First-principles data

Task: estimate the r2SCAN result for orthorhombic MnNi2Zr2 (space group Immm).
Answer: absolute value of the nuclear quadrupole coupling constant of manganese 58.4 MHz, highest ν_NQR(Mn) 17.0 MHz, V_zz at the Ni nucleus 3.69 ×10²¹ V/m², (V_xx − V_yy)/V_zz at the Ni site 0.53, absolute value of the nuclear quadrupole coupling constant of nickel 14.4 MHz and highest ν_NQR(Ni) 7.55 MHz

Q: What does r2SCAN give for Sc2CuC (space group P4/nmm)?
A: The volume is 15 Å3/atom.

Q: What does PET-OMAD-S (machine-learned potential) give for In2Ga2PSb3 (space group R3m)?
A: The volume is 29 Å3/atom.

Task: estimate the PBEsol result for Mn3CoNi4 (space group P4/mmm) (+3% biaxial strain in the (001) plane, other dimensions held).
Answer: theoretical electronic band gap 0.0 eV